DFT results

Within r2SCAN+D4, AuSeBr (space group P2_1/c) is found to have a mass per unit volume of 6.91 g/cc and an energy above the lowest-energy combination of other phases of 28 meV atom⁻¹. Cs2PtAs4 (space group P4_2/mmc) was studied in r2SCAN meta-GGA, where its mass per unit volume equals 5.20 g/cc, its atomisation energy per atom equals 3.01 eV/atom and its DOS at the Fermi level equals 0.345 per eV per atom. Sr2HfSnO6 (space group P2_1/c) was studied in r2SCAN meta-GGA, where its mass per unit volume equals 7.01 g/cc, its energy above the lowest-energy combination of other phases equals 7 meV atom⁻¹ and its atomisation energy per atom equals 6.10 eV/atom. ordered Mg0.5Zn0.5Te (space group R3m) was studied in DFT (PBEsol), where its mass per unit volume equals 4.678 g/cc, its mean NN distance equals 2.671 Å, its a-axis lattice constant equals 4.406 Å, its unit-cell parameter c equals 21.84 Å and its average Mg-site bond length (4 nearest neighbors) equals 2.757 Å. Within r2SCAN meta-GGA, cubic zinc thioindate (space group Fd-3m) is found to have a mass per unit volume of 4.67 g/cc, an energy above the lowest-energy combination of other phases of 0 meV atom⁻¹ and an atomisation energy per atom of 3.41 eV/atom. In the lab, ZnIn2S4 (Fd-3m) shows a density of 4.74 g/cm³ (spinel, prepared at 40 kbar and 670 K, quenched). Within r2SCAN meta-GGA, Mn2FeTaO6 (space group R3) is found to have a mass per unit volume of 6.61 g/cc and an atomisation energy per atom of 5.93 eV/atom. Within r2SCAN meta-GGA, Cs2NaBiCl6 (space group Fm-3m) is found to have a mass per unit volume of 3.67 g/cc, an energy above the lowest-energy combination of other phases of -11 meV atom⁻¹ and an atomisation energy per atom of 3.13 eV/atom. LiFePd2 (space group Fm-3m) was studied in DFT (PBE), where its mass per unit volume equals 8.32 g/cc, its energy above the lowest-energy combination of other phases equals 20 meV atom⁻¹, its atomisation energy per atom equals 3.72 eV/atom and its DOS at the Fermi level equals 0.78 per eV per atom.